Computed values

Within r2SCAN, Sr₂Si₅N₈ (space group Pmn2₁) is found to have a switching barrier upper bound of 279 meV/atom, a polar well depth upper bound of 235 meV/atom, an ideal switching field upper bound of 112 MV/cm and a non-polar reference's energy above the crystal of 279 meV/atom.